Calculated properties

r2SCAN with spin–orbit coupling run on Ni2RhPt8 [C2/m] finished: magnetocrystalline anisotropy coefficient = 2.03 MJ/m³, anisotropy energy E_ani = 0.67 meV per magnetic atom, magnetocrystalline anisotropy field μ₀H_A = 13 T, magnetic hardness parameter κ = 4.10, theoretical maximum energy product = 30 kJ/m³, spin magnetization μ₀M = 0.39 T